Simulation summary

formula	functional	energy per unit interface area [J/m^2]
InP(001) with an YH2 overlayer	DFT (r2SCAN)	-0.86
ZnTe(110) with a Pt overlayer	DFT (r2SCAN)	0.44
ZnO(000-1) with a HfAl3 overlayer	DFT (r2SCAN)	-2.77
CdS(000-1) with a LaPt2 overlayer	DFT (r2SCAN)	-0.50
Ge(111) with a Ni3Si overlayer	DFT (r2SCAN)	0.84
3C-SiC(110) with a Ti5Ge3 overlayer	DFT (r2SCAN)	1.67
3C-SiC(001) with a ScCu overlayer	DFT (r2SCAN)	0.83
HfGe2 on ZnTe(001)	DFT (r2SCAN)	0.41
GaP(001) with a TaRh3 overlayer	DFT (r2SCAN)	-0.07
Ta5Si3 on β-Ga2O3(001)	DFT (r2SCAN)	1.51
ZnO(10-10) with a PtTe overlayer	DFT (r2SCAN)	0.96
GaN(000-1) with a Pt3Te4 overlayer	DFT (r2SCAN)	1.21
Mo5Si3 on AlN(10-10)	DFT (r2SCAN)	2.88
VB2 on α-Ga2O3(0001)	DFT (r2SCAN)	-0.60
3C-SiC(001) with a Hf2Cu overlayer	DFT (r2SCAN)	1.14
Nb3Ir on c-BN(110)	DFT (r2SCAN)	3.93